Computed values

crystal, symmetry, case, theory, remark, energy of substitution [eV]
cinnabar (HgS), P3221, "Se substituting for Hg, 1 in 12", r2SCAN+rVV10, -, 1.80
AgAlO2, P63/mmc, "Re substituting for Al, 1 in 8", r²SCAN, doubtful, 6.74
titanium ruthenium aluminum carbide Ti5RuAlC3, "R3m, #160", "nitrogen on the carbon site (N_{C}) (site 3 of 3), 1/12 substitution", optPBE-vdW, doubtful: it includes the strain energy of another functional's geometry, -2.05
zirconium vanadium boride ZrV2B2, "I4/mmm, #139", "molybdenum on the vanadium site (Mo_{V}), 1/10 substitution", r²SCAN, -, 0.17
Cd2MgSeTe2, "Imm2, #44", "mercury on the cadmium site (Hg_{Cd}) (next to 2 Se and 2 Te), 1/10 substitution", HSE, doubtful: it includes the strain energy of another functional's geometry, 0.76
yttrium cobalt gallium germanide Y2Co4GaGe3, "C222, #21", "aluminum on the germanium site (Al_{Ge}) (4-fold site), 1/9 substitution", LDA, doubtful: it includes the strain energy of another functional's geometry, 0.14
RbMgCrF6, P312, "Mn substituting for Cr, 1 in 6", HSE, doubtful: it includes the strain energy of another functional's geometry, 1.54
corundum-type indium sesquioxide, -, "palladium on the indium site (Pd_{In}), 1/12 substitution", LDA, doubtful: it includes the strain energy of another functional's geometry, 3.97
ordered Sn0.6Ge0.4Se2, "P-3m1, #164", "lead on the tin site (Pb_{Sn}) (site 2 of 2), 1/9 substitution", r2SCAN+rVV10, doubtful: it includes the strain energy of another functional's geometry, 1.48
β-aluminium titanate, -, "tantalum on the titanium site (Ta_{Ti}), 1/6 substitution", MS-B86bl, doubtful: it includes the strain energy of another functional's geometry, 2.10
C3Ge2Si3, "Pm, #6", "indium on the germanium site (In_{Ge}) (site 2 of 2), 1/8 substitution", HSE, -, -0.26
intermetallic Ag5CuAl4, "Pm, #6", "zinc on the silver site (Zn_{Ag}) (site 4 of 5), 1/20 substitution", PET-OMat-S (machine-learned potential), -, 0.16